Compound	Space group	Method	Result
SiAsTe3	R-3	r²SCAN+rVV10	main component Vzz of the EFG tensor at Si -3.04 ×10²¹ V/m²; EFG asymmetry parameter η at the Si site 0.00; main component Vzz of the EFG tensor at As 3.39 ×10²¹ V/m²; EFG asymmetry parameter η at the As site 0.00; absolute value of eQV_zz/h at the arsenic nucleus 25.5 MHz; highest NQR transition frequency for As 12.8 MHz
Fr3Mn2Cl7	I4/mmm	r²SCAN+U+rVV10	main component Vzz of the EFG tensor at Mn -1.37 ×10²¹ V/m²; EFG asymmetry parameter η at the Mn site 0.00; absolute value of eQV_zz/h at the manganese nucleus 11.0 MHz; highest NQR transition frequency for Mn 3.29 MHz
C18H10Cl2N2O4	P21/c	r²SCAN+rVV10	main component Vzz of the EFG tensor at N -8.15 ×10²¹ V/m²; EFG asymmetry parameter η at the N site 0.30; absolute value of eQV_zz/h at the nitrogen nucleus 4.03 MHz; highest NQR transition frequency for N 3.32 MHz; main component Vzz of the EFG tensor at Cl 36.9 ×10²¹ V/m²; EFG asymmetry parameter η at the Cl site 0.15
V6Cr5Ge	Immm	DFT-r2SCAN	main component Vzz of the EFG tensor at Ge 1.63 ×10²¹ V/m²; EFG asymmetry parameter η at the Ge site 0.52; absolute value of eQV_zz/h at the germanium nucleus 7.74 MHz; highest NQR transition frequency for Ge 1.26 MHz
ZrTiNi	Pnma	DFT-r2SCAN	main component Vzz of the EFG tensor at Zr -4.68 ×10²¹ V/m²; EFG asymmetry parameter η at the Zr site 0.48; absolute value of eQV_zz/h at the zirconium nucleus 19.9 MHz; highest NQR transition frequency for Zr 5.74 MHz; main component Vzz of the EFG tensor at Ti 1.07 ×10²¹ V/m²; EFG asymmetry parameter η at the Ti site 0.88
HfFe3B2	P6/mmm	DFT-r2SCAN	main component Vzz of the EFG tensor at B -1.17 ×10²¹ V/m²; EFG asymmetry parameter η at the B site 0.00; absolute value of eQV_zz/h at the boron nucleus 1.15 MHz; highest NQR transition frequency for B 0.573 MHz
Ag2ZrF7	C2/c	DFT-r2SCAN	main component Vzz of the EFG tensor at Ag 6.85 ×10²¹ V/m²; EFG asymmetry parameter η at the Ag site 0.25; main component Vzz of the EFG tensor at Zr -6.09 ×10²¹ V/m²; EFG asymmetry parameter η at the Zr site 0.50; absolute value of eQV_zz/h at the zirconium nucleus 25.9 MHz; highest NQR transition frequency for Zr 7.44 MHz
C14H19NO5S	P21	r²SCAN+rVV10	main component Vzz of the EFG tensor at N -10.8 ×10²¹ V/m²; EFG asymmetry parameter η at the N site 0.36; absolute value of eQV_zz/h at the nitrogen nucleus 5.35 MHz; highest NQR transition frequency for N 4.49 MHz; main component Vzz of the EFG tensor at S 6.05 ×10²¹ V/m²; EFG asymmetry parameter η at the S site 0.56
PdInTe4	C2/m	r²SCAN+rVV10	main component Vzz of the EFG tensor at In 5.21 ×10²¹ V/m²; EFG asymmetry parameter η at the In site 0.16; absolute value of eQV_zz/h at the indium nucleus 97.3 MHz; highest NQR transition frequency for In 16.2 MHz
ScFeRh2Sb2	Pmn21	DFT-r2SCAN	main component Vzz of the EFG tensor at Sc 0.90 ×10²¹ V/m²; EFG asymmetry parameter η at the Sc site 0.07; absolute value of eQV_zz/h at the scandium nucleus 4.81 MHz; highest NQR transition frequency for Sc 1.03 MHz; main component Vzz of the EFG tensor at Fe -0.95 ×10²¹ V/m²; EFG asymmetry parameter η at the Fe site 0.16
Ba2Fe2As2N	C2/m	DFT-r2SCAN	main component Vzz of the EFG tensor at Ba -2.12 ×10²¹ V/m²; EFG asymmetry parameter η at the Ba site 0.95; absolute value of eQV_zz/h at the barium nucleus 12.1 MHz; highest NQR transition frequency for Ba 6.89 MHz; main component Vzz of the EFG tensor at Fe 3.67 ×10²¹ V/m²; EFG asymmetry parameter η at the Fe site 0.51
Ti5Ru6Zn	Immm	DFT-r2SCAN	main component Vzz of the EFG tensor at Zn -0.17 ×10²¹ V/m²; EFG asymmetry parameter η at the Zn site 0.82; absolute value of eQV_zz/h at the zinc nucleus 0.508 MHz; highest NQR transition frequency for Zn 0.139 MHz